Computed values

Q: What does DFT-r2SCAN give for DyAl3C3 in P6_3/mmc, No. 194 (remark: 4f moments left out)?
A: The magnetic moment per formula unit is 0.00 μB.

Task: estimate the r2SCAN+rVV10 result for CsAs4O6Cl in R3m, No. 160.
Answer: magnetic moment per formula unit 0.00 μB

Q: What does DFT-r2SCAN give for CsPt9AgSiSb2 in Amm2, No. 38?
A: The magnetic moment per formula unit is 0.00 μB.

Q: What does DFT-r2SCAN give for Cu2O (copper(I) oxide) in P4_2/mnm, No. 136?
A: The magnetic moment per formula unit is 0.00 μB.

Task: estimate the DFT-r2SCAN result for Li2TmTl5 in P4/mmm, No. 123 (remark: 4f moments left out).
Answer: magnetic moment per formula unit 0.00 μB

Task: estimate the AM05 result for NiAgF2 in R-3m.
Answer: magnetic moment per formula unit 1.93 μB

Task: estimate the DFT-r2SCAN result for La2SbO2 in I4/mmm, No. 139.
Answer: magnetic moment per formula unit 0.00 μB

Q: What does DFT-r2SCAN give for Al2TeSe2 in Cc?
A: The magnetic moment per formula unit is 0.00 μB.